r2SCAN run on BBr5Sc4 in C2/m finished: Re εr at 633 nm wavelength = 4.1, imaginary part of the dielectric constant at a wavelength of 633 nm = 6.1
r²SCAN+rVV10 run on Ba2CsS4Sn in Cmcm finished: Re εr at 633 nm wavelength = 4.0, imaginary part of the dielectric constant at a wavelength of 633 nm = 0.22
r2SCAN run on AgBaSn3 in I4mm finished: Re εr at 633 nm wavelength = -0.18, imaginary part of the dielectric constant at a wavelength of 633 nm = 21
r2SCAN run on Ge2IrSr in Cmcm finished: Re εr at 633 nm wavelength = -0.07, imaginary part of the dielectric constant at a wavelength of 633 nm = 11
r2SCAN run on Au3Sb2 in Ibam finished: Re εr at 633 nm wavelength = -13, imaginary part of the dielectric constant at a wavelength of 633 nm = 22
r2SCAN run on Al2Au2Sm in P4/nmm finished: Re εr at 633 nm wavelength = -5.0, imaginary part of the dielectric constant at a wavelength of 633 nm = 11
r2SCAN run on AuPt2Zn4 in Cmmm finished: Re εr at 633 nm wavelength = -7.9, imaginary part of the dielectric constant at a wavelength of 633 nm = 14
r2SCAN run on ordered Hf0.5Ti0.5Mo2 in F-43m finished: Re εr at 633 nm wavelength = 0.64, imaginary part of the dielectric constant at a wavelength of 633 nm = 41
r2SCAN run on BaCu5Ga7 in Imm2 finished: Re εr at 633 nm wavelength = -15, imaginary part of the dielectric constant at a wavelength of 633 nm = 32
r2SCAN run on AlHfIr2 in P4/mmm finished: Re εr at 633 nm wavelength = 6.8, imaginary part of the dielectric constant at a wavelength of 633 nm = 12
r2SCAN run on AsTiV in Pnma finished: Re εr at 633 nm wavelength = 0.18, imaginary part of the dielectric constant at a wavelength of 633 nm = 22
r2SCAN run on Pt3Zr2 in Cmcm finished: Re εr at 633 nm wavelength = 7.4, imaginary part of the dielectric constant at a wavelength of 633 nm = 11